* Mg2 Se1 Te3 Zn2 in P3m1: DFT (PBEsol) conventional cell volume 230.4 Å³, number of atoms in the cell 8
* In1 Mg1 O5 P1 in Pnma: r2SCAN+rVV10 unit cell volume (32 atoms) 378.2 Å³
* V6Fe12Ga5Ge in Pmmm: DFT (r2SCAN) cell volume V 290.4 Å³, number of formula units Z 1
* Ti2NbGaH in P4/mmm: DFT (PBEsol) conventional cell volume (5 atoms) 65.80 Å³, volume per atom 13.16 Å³
* Co2 Sn1 Te1 Ti2 in P-4m2: r2SCAN+rVV10 unit cell volume 99.72 Å³, number of formula units Z 1, volume per atom 16.62 Å³
* In2Al3Ga3Te4S4 in Cm: PET-OMAD-S+D3(BJ) (machine-learned potential) conventional cell volume (32 atoms) 793.3 Å³, volume per atom 24.79 Å³
* Ru1 W1 in Pm-3m: mBEEF unit cell volume (Z = 1) 29.32 Å³
* Cd1 Pb2 Se2 Te1 in P-3m1: CAM-B3LYP+SOC unit cell volume 175.9 Å³, number of atoms in the cell 6, volume per atom 29.32 Å³